compound; symmetry; functional; electron effective mass m* [m_0]
V2O5; P1, #1; r2SCAN+rVV10; 2.10